Within r²SCAN, KGeNbO₅ in C2/c is found to have an energy above the hull (EAH) of 20 meV/atom, an E_coh of 5.57 eV atom⁻¹ and a density ρ of 4.29 g/cc.

Sr₈Bi₅I in I4̄ was studied in r²SCAN+rVV10, where its energy above the hull (EAH) equals 0.0 meV/atom, its E_coh equals 3.38 eV atom⁻¹, its density ρ equals 5.98 g/cc and its formation energy per atom including spin-orbit coupling equals -1.229 eV atom⁻¹.

Within r²SCAN+U+rVV10, TlFeBr₄ in I4₁/amd is found to have an energy above the hull (EAH) of 44 meV/atom, a density ρ of 4.37 g/cc and a formation energy per atom including spin-orbit coupling of -0.703 eV atom⁻¹.

Tl₄SIF in P2₁/m was studied in r²SCAN+rVV10, where its energy above the hull (EAH) equals 42 meV/atom, its E_coh equals 3.01 eV atom⁻¹, its density ρ equals 7.97 g/cc and its formation energy per atom including spin-orbit coupling equals -0.807 eV atom⁻¹.

Within r²SCAN, TlNb(AsO₄)₂ in P3̄m1 is found to have an energy above the hull (EAH) of 38 meV/atom, an E_coh of 4.80 eV atom⁻¹, a density ρ of 4.68 g/cc and a formation energy per atom including spin-orbit coupling of -1.697 eV atom⁻¹.

C₅H₁₆NO₅P in P1̄ was studied in r²SCAN+rVV10, where its energy above the hull (EAH) equals 108 meV/atom, its E_coh equals 4.17 eV atom⁻¹ and its density ρ equals 1.51 g/cc.

Within r²SCAN+U, Tl₂MnF₄ in I4/mmm is found to have an energy above the hull (EAH) of 18 meV/atom, a density ρ of 7.29 g/cc and a formation energy per atom including spin-orbit coupling of -2.311 eV atom⁻¹.

Within r²SCAN+rVV10, CsPbTaO₄ in P2₁/m is found to have an energy above the hull (EAH) of 126 meV/atom, an E_coh of 5.69 eV atom⁻¹, a density ρ of 6.71 g/cc and a formation energy per atom including spin-orbit coupling of -2.276 eV atom⁻¹.

K₃VCl₇ in Cm was studied in r²SCAN+U+rVV10, where its energy above the hull (EAH) equals 77 meV/atom and its density ρ equals 2.25 g/cc.

SrZn₂AsN in Cmcm was studied in r²SCAN, where its energy above the hull (EAH) equals 48 meV/atom, its E_coh equals 3.05 eV atom⁻¹ and its density ρ equals 5.82 g/cc.

Na4ScIn3S8 in R-3m was studied in r²SCAN, where its energy above the hull (EAH) equals 14 meV/atom, its E_coh equals 3.77 eV atom⁻¹ and its density ρ equals 3.68 g/cc.

C₇H₄N₂O₂Se in P2₁ was studied in r²SCAN+rVV10, where its energy above the hull (EAH) equals 512 meV/atom, its E_coh equals 5.00 eV atom⁻¹ and its density ρ equals 2.03 g/cc.

Within r²SCAN+U, PbIn2NpCl8 in P2/m is found to have an energy above the hull (EAH) of 134 meV/atom and a density ρ of 3.85 g/cc.

Within r²SCAN+rVV10, Cu₂Au₂Se₇ in P1̄ is found to have an energy above the hull (EAH) of 143 meV/atom, an E_coh of 3.14 eV atom⁻¹, a density ρ of 6.40 g/cc and a formation energy per atom including spin-orbit coupling of 0.023 eV atom⁻¹.

Within r²SCAN, YAlWO₆ in P3̄1c is found to have an energy above the hull (EAH) of 28 meV/atom, an E_coh of 6.71 eV atom⁻¹, a density ρ of 6.22 g/cc and a formation energy per atom including spin-orbit coupling of -3.068 eV atom⁻¹.

Within r²SCAN+rVV10, antimony sulfide (Sb₂S₃) in C2/m is found to have an energy above the hull (EAH) of 41 meV/atom, an E_coh of 3.24 eV atom⁻¹, a density ρ of 4.41 g/cc and a formation energy per atom including spin-orbit coupling of -0.269 eV atom⁻¹. Measurements on Sb2S3 (Pnma) find a cohesive energy of 3.12 eV per atom (heats of formation). Measurements on Sb2S3 (amorphous, orange) find a formation enthalpy of -36 kcal/mol (298 K). Measurements on Sb2S3 (orthorhombic, Pnma) find a density of 4.64 g/cm³.

Within r²SCAN, Mg₂SbH in P2₁/m is found to have an energy above the hull (EAH) of 58 meV/atom, an E_coh of 2.44 eV atom⁻¹, a density ρ of 3.16 g/cc and a formation energy per atom including spin-orbit coupling of -0.364 eV atom⁻¹.

Within r²SCAN, SrSc2O4 in Pnma is found to have an energy above the hull (EAH) of 0.0 meV/atom, an E_coh of 6.68 eV atom⁻¹ and a density ρ of 4.60 g/cc. Measurements on it find a density of 4.59 g/cm³.

KAgZrS₃ in P2₁/m was studied in r²SCAN, where its energy above the hull (EAH) equals 0.0 meV/atom, its E_coh equals 4.43 eV atom⁻¹ and its density ρ equals 3.89 g/cc.

Within r²SCAN, BaV(BF₄)F₆ in Pnma is found to have an energy above the hull (EAH) of 0.0 meV/atom, an E_coh of 5.03 eV atom⁻¹ and a density ρ of 3.20 g/cc.

PbTi₄(PO₄)₆ in R3̄ was studied in r²SCAN, where its energy above the hull (EAH) equals 0.0 meV/atom, its E_coh equals 5.86 eV atom⁻¹, its density ρ equals 3.52 g/cc and its formation energy per atom including spin-orbit coupling equals -2.706 eV atom⁻¹.

Within r²SCAN, Ca2Al2Sn2O9 in Pbcn is found to have an energy above the hull (EAH) of 0.0 meV/atom, an E_coh of 5.68 eV atom⁻¹, a density ρ of 4.64 g/cc and a formation energy per atom including spin-orbit coupling of -2.785 eV atom⁻¹.

Within r²SCAN+U, Ag₄CuF₇ in P1̄ is found to have an energy above the hull (EAH) of 22 meV/atom and a density ρ of 6.29 g/cc.

BaGeO2S in Cmcm was studied in r²SCAN, where its energy above the hull (EAH) equals 74 meV/atom, its E_coh equals 4.97 eV atom⁻¹ and its density ρ equals 4.51 g/cc.